Task: estimate the SCAN+rVV10 result for Al₂SeS (Pmn2₁).
Answer: volume of the unit cell 193.7 Å³ and number of formula units Z 2

Task: estimate the DFT-r2SCAN result for ScAuSi (P6̄m2).
Answer: volume of the unit cell (6 atoms) 106.3 Å³

Task: estimate the r2SCAN+rVV10 result for BiNi2MoO4NF2 (Cm).
Answer: volume of the unit cell (22 atoms) 262.0 Å³

Task: estimate the DFT (LDA) result for Ag₂GaBSe₃S (P1).
Answer: volume of the unit cell 159.7 Å³ and number of atoms in the cell 8

Task: estimate the DFT-r2SCAN result for Y₅Zn₄Ga (P4/mmm).
Answer: volume of the unit cell 226.9 Å³ and number of formula units Z 1

Task: estimate the r2SCAN+rVV10 result for MnSc₂HfSe₆ (I4₁/amd).
Answer: volume of the unit cell 2002 Å³ and number of atoms in the cell 80

Q: What does HSE06+D3(BJ) give for C5H4P2O3Te2 (P-1)?
A: The volume of the unit cell (Z = 2) is 480.8 Å³.

Q: What does WC give for NbAl3 (P4/mmm)?
A: The volume of the unit cell (4 atoms) is 65.93 Å³ and the volume per atom is 16.48 Å³.

Task: estimate the DFT-PBE result for RuRh (Pm3̄m).
Answer: volume of the unit cell (2 atoms) 28.85 Å³ and volume per atom 14.43 Å³

Q: What does DFT-r2SCAN give for FeCuZn₂ (P4/mmm)?
A: The volume of the unit cell (Z = 1) is 50.04 Å³.

Task: estimate the DFT-PBE result for Nb₂TaMoP₄ (P6̄m2).
Answer: volume of the unit cell (16 atoms) 249.6 Å³

Q: What does DFT-r2SCAN give for Y₃Sc₂Sn₃ (P6₃/mcm)?
A: The volume of the unit cell (16 atoms) is 420.6 Å³.